Simulation summary

PBEsol predicts that FeSc5Po6 in P-31m, trigonal (remark: not the ground state) has a lowest optical phonon at the zone centre (negative if imaginary) of -26.65 cm⁻¹.
HSE06 predicts that NaMoTl2F6 in Fm-3m (-1% biaxial strain in the (111) plane) has a lowest optical phonon at the zone centre (negative if imaginary) of 19.96 cm⁻¹.
r2SCAN+D3(BJ) gives Ti2S4Br3Cl in P1 a lowest optical phonon at the zone centre (negative if imaginary) of 78.42 cm⁻¹.
r2SCAN+rVV10 predicts that SnGe3SeTe3 in Pm (-1.5% biaxial strain in the (001) plane) has a lowest optical phonon at the zone centre (negative if imaginary) of 24.20 cm⁻¹.
PBEsol predicts that lutetium indium telluride (LuInTe2) in R3m, rhombohedral has a lowest optical phonon at the zone centre (negative if imaginary) of 52.52 cm⁻¹.
PET-OMat-S (machine-learned potential) predicts that In2Ga2As3Sb in P3m1 has a lowest optical phonon at the zone centre (negative if imaginary) of 31.45 cm⁻¹.
r²SCAN predicts that InAlLa2Mg4O2 in I4/mmm, tetragonal has a lowest optical phonon at the zone centre (negative if imaginary) of -62.36 cm⁻¹.
PBEsol predicts that Zn2PBr in I-42d, tetragonal (-0.5% uniaxial deformation along [001]) has a lowest optical phonon at the zone centre (negative if imaginary) of 47.00 cm⁻¹, a mean electronic relative permittivity of 6.717, a long-wavelength refractive index (mean over directions) of 2.592 and a birefringence (extraordinary less ordinary index) of 0.039.
HISS gives LuPd2Ag intermetallic in P4/mmm, tetragonal a lowest optical phonon at the zone centre (negative if imaginary) of 98.56 cm⁻¹.
LDA gives InHBrI in R3m, rhombohedral a lowest optical phonon at the zone centre (negative if imaginary) of 26.34 cm⁻¹.
r²SCAN gives In2Ag2SeS3 in C2, monoclinic (under biaxial strain of +1% in the (001) plane) a lowest optical phonon at the zone centre (negative if imaginary) of 28.81 cm⁻¹.
r²SCAN gives gold gallium telluride (AuGaTe2) in I-42d, tetragonal a lowest optical phonon at the zone centre (negative if imaginary) of 19.66 cm⁻¹.